triclinic C10H6CoN6NaO8 in P-1, no. 2 was studied in r2SCAN+rVV10, where its n-type DOS effective mass equals 11 mₑ, its NC (300 K) equals 8.8e+20 cm^-3, its energy separation between the two lowest conduction bands equals 0.06 eV, its hole effective mass mp* equals 16 mₑ, its m*_DOS,h equals 12 mₑ and its effective density of states in the valence band at 300 K equals 1e+21 cm^-3.